Within r2SCAN+rVV10, Sr₂ScGeSe₅ (#36) (remark: metallic, and in good metals electrons carry most of the heat) is found to have a B/G ratio of 1.78, a longitudinal acoustic velocity of 4.00 km s⁻¹, a transverse acoustic velocity of 2.27 km s⁻¹, an average sound velocity of 2.52 km s⁻¹, a θ_D of 253 K and a κ_ph,min of 0.54 W/(m·K).

Within r2SCAN+rVV10, Te₂SO₇ (#31) is found to have a B/G ratio of 1.73, a longitudinal acoustic velocity of 3.82 km s⁻¹, a transverse acoustic velocity of 2.19 km s⁻¹, an average sound velocity of 2.43 km s⁻¹, a θ_D of 298 K and a κ_ph,min of 0.78 W/(m·K).

Ti₅N₂ (#15) was studied in r²SCAN (remark: metallic, and in good metals electrons carry most of the heat), where its B/G ratio equals 1.90, its longitudinal acoustic velocity equals 8.04 km s⁻¹, its transverse acoustic velocity equals 4.47 km s⁻¹, its average sound velocity equals 4.98 km s⁻¹, its θ_D equals 629 K and its κ_ph,min equals 1.7 W/(m·K).

C₂₂H₂₄N₆O₁₂Zn₂ (#2) was studied in r2SCAN+rVV10, where its B/G ratio equals 2.35, its longitudinal acoustic velocity equals 4.46 km s⁻¹, its transverse acoustic velocity equals 2.33 km s⁻¹, its average sound velocity equals 2.60 km s⁻¹, its θ_D equals 371 K and its κ_ph,min equals 1.2 W/(m·K).

Ca2Pd6P3 (P-62m) was studied in r²SCAN (remark: metallic, and in good metals electrons carry most of the heat), where its B/G ratio equals 2.78, its longitudinal acoustic velocity equals 5.02 km s⁻¹, its transverse acoustic velocity equals 2.48 km s⁻¹, its average sound velocity equals 2.78 km s⁻¹, its θ_D equals 321 K and its κ_ph,min equals 0.83 W/(m·K).

Y₂ScTe₃ (#71) was studied in r2SCAN+rVV10 (remark: metallic, and in good metals electrons carry most of the heat), where its B/G ratio equals 2.37, its longitudinal acoustic velocity equals 4.20 km s⁻¹, its transverse acoustic velocity equals 2.18 km s⁻¹, its average sound velocity equals 2.44 km s⁻¹, its θ_D equals 241 K and its κ_ph,min equals 0.52 W/(m·K).

Within r²SCAN, NaSbF6 (Fm-3m) is found to have a B/G ratio of 2.39, a longitudinal acoustic velocity of 3.65 km s⁻¹, a transverse acoustic velocity of 1.89 km s⁻¹, an average sound velocity of 2.12 km s⁻¹, a θ_D of 240 K and a κ_ph,min of 0.60 W/(m·K).

Within r²SCAN, Hf5ZrN6 (C2/m) (remark: metallic, and in good metals electrons carry most of the heat) is found to have a B/G ratio of 1.69, a longitudinal acoustic velocity of 6.27 km s⁻¹, a transverse acoustic velocity of 3.61 km s⁻¹, an average sound velocity of 4.01 km s⁻¹, a θ_D of 526 K and a κ_ph,min of 1.5 W/(m·K).